First-principles data

* monoclinic Ag₈Au₂Ga (C2/m, #12): r²SCAN nearest-neighbour Ag–Ga distance 2.86 Å, closest Ag–Ag contact distance 2.87 Å, nearest-neighbour Ag–Au distance 2.89 Å